First-principles data

Fe3Pd2Pt [#65] by DFT-r2SCAN → energy above the convex hull 9 meV per atom, cohesion energy 4.84 eV atom⁻¹, density of states at the Fermi level 0.60 per eV per atom, γ_band 8.52 mJ/(mol K²), crystal density 11.57 g cm⁻³, heat of formation with spin-orbit effects included -0.192 eV atom⁻¹